Calculated properties

Task: estimate the DFT (LDA) result for FeB-type MnB (Pnma).
Answer: cell volume V (8 atoms) 62.97 Å³

Task: estimate the DFT-PBE result for KClO4 (potassium perchlorate) (No. 141).
Answer: unit cell volume 427.4 Å³ and number of atoms in the cell 24